At the B3LYP level, LiBaF3 (lithium barium fluoride) [Pm-3m, cubic] shows a conventional cell volume of 65.60 Å³ and a number of formula units Z of 1. According to r2SCAN+rVV10, SrLaAgTeS2 [Cmcm, orthorhombic] has a unit cell volume of 689.8 Å³ and a number of atoms in the cell of 24. At the r2SCAN+U level, YCoMnO5 [Pbam] shows a cell volume (Z = 4) of 342.7 Å³ and a volume per atom of 10.71 Å³. According to r2SCAN+rVV10, CsLuP2Se7 [C2, monoclinic] has a cell volume V of 657.8 Å³ and a number of formula units Z of 2. At the r2SCAN meta-GGA level, cubic boron arsenide [F-43m, cubic] shows a unit cell volume of 109.6 Å³, a number of formula units Z of 4 and a volume per atom of 13.69 Å³. According to DFT (PBEsol), Ti4PdZn [P4/mmm, tetragonal] has a cell volume V of 93.53 Å³ and a number of atoms in the cell of 6. At the SevenNet-l3i5 (machine-learned potential) level, In4AlSb4As [Imm2, orthorhombic] shows a unit cell volume of 674.9 Å³, a number of atoms in the cell of 20 and a volume per atom of 33.74 Å³. According to optB86b-vdW, InSbSe4 [P2/m, monoclinic] has a cell volume V (Z = 1) of 149.4 Å³. According to PET-MAD-S 1.6 (machine-learned potential), YScNb2Ge2 [P4mm] has a unit-cell volume of 122.2 Å³ and a number of formula units Z of 1. According to HSE06 hybrid DFT, CaGd2InS [P4/mmm, tetragonal] (remark: not the ground state) has a cell volume V (Z = 1) of 145.2 Å³. According to WC, Ni2AuAgSb4 [P2/m] has a unit cell volume of 161.1 Å³, a number of formula units Z of 1 and a volume per atom of 20.14 Å³. According to r2SCAN+rVV10, GeSe [Cmcm] has a conventional cell volume of 181.7 Å³, a number of formula units Z of 4 and a volume per atom of 22.71 Å³. At the rVV10 level, ordered Sb2Se0.5S0.5 [P-1, triclinic] shows a cell volume V (12 atoms) of 390.7 Å³. At the r2SCAN+rVV10 level, ZnRh2SiS6 [P42/nmc] shows a unit cell volume of 711.6 Å³, a number of formula units Z of 4 and a volume per atom of 17.79 Å³. According to MACE-MPA-0 (machine-learned potential), TiWAl4 [Amm2, orthorhombic] has a unit cell volume of 183.1 Å³ and a number of formula units Z of 2. According to DFT (PBEsol), NbWO4 [Cmmm, orthorhombic] has a unit cell volume (Z = 2) of 136.0 Å³.